With DFT-PBEsol, we obtain for ReV (No. 74) a volume per atom of 14 Å³/atom.
With r2SCAN+U, we obtain for Pd2CoNa2O6 (No. 12) an energy above the hull (EAH) of 0.0 meV/atom and a density ρ of 5.32 g/cm3.
With DFT-HSE06, we obtain for Ga6BAs7 (No. 160) (remark: doubtful: it includes the strain energy of another functional's geometry) an E_form of -0.3 eV per atom.
With DFT-r2SCAN, we obtain for Co2CaGeN (No. 63) a magnetization M of 0.0 μB per atom.